DFT results

Ta5WCN5 (space group P3m1)
functional: r2SCAN+SOC
volume of the conventional unit cell (12 atoms): 129.2 Å³

bismuth telluride (Bi8Te3) (space group R-3m)
functional: r²SCAN
volume of the unit cell (hexagonal axes): 1194 Å³
number of atoms in the cell: 33

hafnium selenide (Hf3Se2) (space group I4/mmm)
functional: r2SCAN+rVV10
cell volume V: 211.1 Å³
number of atoms in the cell: 10
volume per atom: 21.11 Å³

LiCoAl2 intermetallic (space group Fm-3m)
functional: r²SCAN
unit-cell volume (Z = 4): 196.3 Å³
volume per atom: 12.27 Å³